Sr$_{3}$Pt$_{2}$Au [Cmmm, orthorhombic] by r2SCAN meta-GGA → CIE 1976 lightness 77, a* (CIELAB colour) 2, b* 1, metric chroma C*$_{ab}$ 3
HgCdO$_{2}$ [R-3m, rhombohedral] by HSE06 hybrid DFT → calculated band-gap energy 1.99 eV
Nb$_{4}$C$_{3}$P [R-3m, rhombohedral] by TM → E$_{form}$ -0.70 eV per atom
FeRuSi$_{4}$ [P4/mmm, tetragonal], 1 + 1 superlattice by rMS-RPBEl → cell volume per atom 13.3 A^3/atom